Calculated properties

| compound | space group | theory | result |
|---|---|---|---|
| Al12Ru4Tb3 | P6_3/mmc | r²SCAN | E_hull 0.0 meV atom⁻¹; DOS(E_F) 0.38 per eV per atom; unrenormalized Sommerfeld coefficient γ_0 17.1 mJ/(mol K²); ρ 6.30 g/cm^3; total magnetic moment μ_tot excluding 4f electrons 0.76 μB per formula unit |
| In2CuPd5 | Pbam | r²SCAN | E_hull 4 meV atom⁻¹; cohesive energy E_c 4.12 eV/atom; DOS(E_F) 0.29 per eV per atom; unrenormalized Sommerfeld coefficient γ_0 5.52 mJ/(mol K²); ρ 10.96 g/cm^3 |
| Zr14N19 | C2/m | r2SCAN, harmonic, at constant volume | isochoric heat capacity at 298 K from r2SCAN harmonic lattice dynamics 624 J/(mol K) |
| Pd3WTi2Ge3 | Amm2 | PBEsol+DMFT | Sommerfeld constant 18.225 mJ/(mol K²) |
| Cu3WTi4 | P4/mmm | PBEsol+DMFT | Sommerfeld constant 47.552 mJ/(mol K²) |
| DyV2O6 | P-31m | PBEsol+DMFT | Sommerfeld constant 60.669 mJ/(mol K²) |
| ZnSr2N2 | I4/mmm | r²SCAN | heat capacity C_v at 50 K 28.5 J/(mol K); heat capacity C_v at 100 K 65.0 J/(mol K); heat capacity C_v at 200 K 95.5 J/(mol K); heat capacity C_v at 298 K 107.5 J/(mol K); heat capacity C_v at 600 K 119.5 J/(mol K); heat capacity C_v at 1000 K 122.5 J/(mol K) |
| Tc3U2Si5 | P4/mnc | r²SCAN | E_hull 0.0 meV atom⁻¹; cohesive energy E_c 5.91 eV/atom; DOS(E_F) 0.69 per eV per atom; unrenormalized Sommerfeld coefficient γ_0 16.2 mJ/(mol K²); ρ 9.18 g/cm^3; formation energy E_f calculated with spin–orbit coupling (SOC) -0.617 eV/atom |